DFT results

| formula | space group | theory | volumetric cohesive energy from auxiliary-field quantum Monte Carlo [eV/Å³] |
|---|---|---|---|
| Li$_2$PbMgO$_4$ | I$\bar{4}$m2 | derived from r2SCAN and from AFQMC on cohesion (with the RPA's size correction) | 0.423 |